Computed values

We ran r2SCAN on Hf4GaSiC2 (space group P-6m2, hexagonal) and found that its imaginary part of the interband dielectric function at 3 eV is 13 and its imaginary part of the interband dielectric function at 5 eV is 8.2.
We ran r2SCAN+U on AgCu3Co4O12 (space group Im-3) and found that its Ag 4d contribution to N(EF) in states per eV per Ag atom is 1.71, its Cu 3d contribution to N(EF) in states per eV per Cu atom is 0.076, its Co 3d contribution to N(EF) in states per eV per Co atom is 0.36 and its O 2p contribution to N(EF) in states per eV per O atom is 0.59.
When La7Sn3 (space group C2/m) is calculated with r2SCAN, the ρλ along the worst axis is 37.5 ×10⁻¹⁶ Ω m².
When NaLiRhO3 (space group C2/m, monoclinic) is calculated with r2SCAN, the plasma energy is 0.99 eV, the square root of the mean-square Fermi velocity is 0.80 ×10⁵ m/s, the electrical resistivity times electron MFP is 43.9 ×10⁻¹⁶ Ω m², the minimum plasma frequency is 0.74 eV, the largest intraband plasma frequency is 1.17 eV and the resistivity × MFP along the best axis is 34.9 ×10⁻¹⁶ Ω m².
When NbV4Rh (space group F-43m, cubic) is calculated with PET-OMat-S (machine-learned potential) (remark: without LO-TO splitting), the ω_max(Γ) is 394 cm⁻¹.
We ran r2SCAN+U+rVV10 on Cs3MnCl5 (space group I4/mcm, tetragonal) and found that its electric field gradient (EFG) Vzz at manganese nuclei is -0.73 ×10²¹ V/m², its quadrupole asymmetry parameter for manganese is 0.00, its magnitude of e²qQ/h at the Mn site is 5.82 MHz and its highest-frequency Mn NQR line is 1.75 MHz.
We ran r2SCAN with spin–orbit coupling on free holes in Ba5B4O10F2 (space group C2/c, monoclinic) (remark: The holes are so heavy that they may hop rather than move in bands, which the calculation assumes) and found that its maximum power factor per unit relaxation time (PF/τ) at 300 K is 4.6 ×10¹⁰ W/(m K² s), its maximum power factor per unit relaxation time (PF/τ) at 600 K is 5.2 ×10¹⁰ W/(m K² s) and its maximum power factor per unit relaxation time (PF/τ) at 900 K is 5.1 ×10¹⁰ W/(m K² s).
We ran r2SCAN on Hf5Ga3 (space group P63/mcm) and found that its occupation n_5d per Hf atom is 3.0, its normalized first moment of the occupied Hf 5d projected density of states about EF is -1.68 eV, its occupation n_4s per Ga atom is 1.1, its normalized first moment of the occupied Ga 4s projected density of states about EF is -6.61 eV, its occupation n_4p per Ga atom is 2.5 and its normalized first moment of the occupied Ga 4p projected density of states about EF is -2.19 eV.
When Ti4In2BN (space group P-3m1) is calculated with r2SCAN, the occupation n_3d per Ti atom is 2.7, the normalized first moment of the occupied Ti 3d projected density of states about EF is -1.95 eV, the occupation n_5s per In atom is 1.2, the normalized first moment of the occupied In 5s projected density of states about EF is -5.45 eV, the occupation n_5p per In atom is 2.3 and the normalized first moment of the occupied In 5p projected density of states about EF is -2.79 eV.
When GaAlP2 (space group P-4m2) is calculated with HSE06 with spin-orbit coupling where it matters, at 300 K, the m*_DOS,e (HSE06) is 1.02 m_e.
We ran r2SCAN with HSE06 band edges on the point defect V_{S} in ordered ZnSe0.8S0.2 (space group R3m, rhombohedral) (growth conditions most conducive to defect formation) (remark: further charges may be stable) and found that its formation energy E_f of the defect with charge +2 for a Fermi level at the top of the valence band is -0.58 eV, its formation energy E_f of the defect with charge +1 for a Fermi level at the top of the valence band is 1.14 eV, its formation energy E_f of the defect with charge 0 for a Fermi level at the top of the valence band is 1.99 eV, its formation energy E_f of the defect with charge -1 for a Fermi level at the top of the valence band is 4.35 eV and its formation energy E_f of the defect with charge -2 for a Fermi level at the top of the valence band is 6.55 eV.
When the (1 0 -1) surface of Nb5TcNi2B6 (space group Cm, monoclinic) (non-spin-polarized) is calculated with PBEsol, the surface formation energy is 3.7 J/m².
When Ti2VAu (space group P42/mmc, tetragonal) is calculated with r2SCAN, the total magnetic moment per atom is 0.0 μ_B/atom.
We ran r2SCAN on LaNiCu2Zn (space group Imm2, orthorhombic) and found that its stiffness matrix element C44 is 36.9 GPa, its stiffness matrix element C55 is 35.8 GPa and its stiffness matrix element C66 is 11.0 GPa.
We ran r2SCAN with HSE06 band edges on the CdSe (10-10)–ScSi interface (remark: this method failed a lab check: a barrier's change between two contacts on one III–V crystal; this method failed a lab check: a barrier's change between two nitrides or other such compounds on Si or Ge) and found that its n-SBH is 0.0792 eV and its p-SBH is 1.34 eV.
We ran r2SCAN on ScMg2Ag8 (space group C2/m, monoclinic) and found that its occupation n_3d per Sc atom is 1.9, its normalized first moment of the occupied Sc 3d projected density of states about EF is -2.19 eV, its occupation n_4d per Ag atom is 9.8 and its normalized first moment of the occupied Ag 4d projected density of states about EF is -5.17 eV.
We ran r2SCAN+rVV10 on AuV2Te6 (space group C2/m) and found that its stiffness matrix element C46 is -5.9 GPa.
When BaInSb (space group Pnma) is calculated with r2SCAN+rVV10, the ρλ along the worst axis is 502 ×10⁻¹⁶ Ω m².
When Mg3Zn3S4Se2 (space group P3m1, trigonal) is calculated with PET-MAD-S 1.6 (machine-learned potential), the lowest optical-branch frequency at the BZ center (negative for an imaginary mode) is 34.36 cm⁻¹, the lattice thermal conductivity (κxx + κyy + κzz)/3 at 300 K is 12.40 W/(m K), the phonon thermal conductivity perpendicular to the c-axis at 300 K is 14.70 W/(m K), the c-axis lattice thermal conductivity at 300 K is 7.786 W/(m K) and the direction-averaged lattice contribution to the thermal conductivity at 300 K with every element isotopically pure is 13.01 W/(m K).
We ran r2SCAN on the (1 1 0) surface of MnCo8 (space group I4/mmm, tetragonal) and found that its surface formation energy is 2.3 J/m².
We ran r2SCAN on gamma-yttrium pyrosilicate (space group P21/c, monoclinic) and found that its conduction-band density-of-states effective mass is 0.55 m_e, its conduction-band effective DOS at 300 K is 1e+19 per cm³, its gap to the next-higher conduction band is 0.69 eV, its effective mass of a hole (m*h) is 3.2 m_e, its hole density-of-states effective mass is 3.1 m_e and its valence band effective density of states Nv at 300 K is 1.4e+20 per cm³.
When ZnGa6Sn (space group P-1) is calculated with r2SCAN, the occupation n_3d per Zn atom is 9.9, the normalized first moment of the occupied Zn 3d projected density of states about EF is -7.83 eV, the occupation n_4s per Ga atom is 1.2, the normalized first moment of the occupied Ga 4s projected density of states about EF is -5.77 eV, the occupation n_4p per Ga atom is 2.0 and the normalized first moment of the occupied Ga 4p projected density of states about EF is -3.96 eV.
When Tl2NpW3O12 (space group R-3m, rhombohedral) is calculated with r2SCAN, the neptunium site moment is 2.55 μB.
When Rb2TbSbTe4 (space group P2/m, monoclinic) is calculated with r2SCAN+rVV10, the cell volume per atom is 37 A^3/atom.